DFT results

- monoclinic Ga3AlSe6 (C2/m): r2SCAN+rVV10 cell volume V 979.2 Å³, number of formula units Z 4, volume per atom 24.48 Å³
- monoclinic Zn4S3O (Cm): PET-OMAD-S (machine-learned potential) unit cell volume 274.9 Å³, number of atoms in the cell 16